Computed values

With DFT-HSE06, we obtain for monoclinic InGaBr$_{4}$ [P2/c, monoclinic] an ε$_{∞}$ of 3.68, an index of refraction (n) of 1.92, an optical anisotropy Δn of 0.024, a below-bandgap Fresnel reflectance of 0.099 and an electronic polarizability of 22.4 Å³ per formula unit.